Calculated properties

| formula | symmetry | theory | result |
|---|---|---|---|
| SnMnLi2Se4 | I-4 | DFT-r2SCAN | volume 26 Å³/atom |
| ordered W0.5Mo0.5NiP2 | P-6m2 | DFT-r2SCAN | shear modulus 120 GPa; Young's modulus 300 GPa; Poisson ratio 0.25; density 8.07 g/cm³; hydrostatic bulk modulus 202 GPa; universal anisotropy index 0.20 |